Simulation summary

crystal; symmetry; system; functional; remark; result
InAl4P5; I-4; -; hybrid DFT (HSE06); without LO-TO splitting; highest-frequency Γ mode without LO–TO splitting 444 1/cm
ordered Sc0.125Ga0.875N; Cm; H(i) center, at the defect's most favorable μ limit; r2SCAN with HSE06 band edges; -; midgap formation energy 0.96 eV
amorphous titanium lanthanum zirconium oxide (La/(Ti+La+Zr) = 0.1, Zr/(Ti+La+Zr) = 0.05); -; -; r2SCAN+rVV10; a learned potential made the glass; dens. 4.37 g/cm³
PbH3SBr3; Cm; -; r2SCAN+rVV10; -; electron band mass 0.77 m_e
Rb2NdP5O15; Cc; -; DFT (r2SCAN); -; "mass per unit volume 3.53 g/cm³; energy above the convex hull of competing phases 7 meV per atom"
dolomite-type BaTi(BO3)2; -; V(O) center; DD-RSH-CAM; "further charges may be stable; The perfect crystal gains by a distortion that a defect or a carrier set off in another calculation, so it is probably unstable at 0 K, and these numbers are for the undistorted form"; (2+/+) charge transition level above the VBM 3.81 eV
Tm7P3S6; P-31m; (2-1-12) surface, against: TiO2; DFT (r2SCAN); 4f levels left out; "semilocal ionisation potential IP = E_vac − E_V 4.84 eV; surface semi-local DFT electron affinity (EA) 4.07 eV"
SrV2(P2O7)2; P-1; -; r2SCAN+U; -; "√⟨u_a²⟩ of Sr at 298 K 0.154 angstrom; Sr rms displacement from equilibrium along b, ⟨u_b²⟩^(1/2), at 298 K 0.093 angstrom; u_rms of Sr along c at 298 K 0.121 angstrom; √⟨u_a²⟩ of V at 298 K 0.067 angstrom; V rms displacement from equilibrium along b, ⟨u_b²⟩^(1/2), at 298 K 0.067 angstrom; u_rms of V along c at 298 K 0.069 angstrom"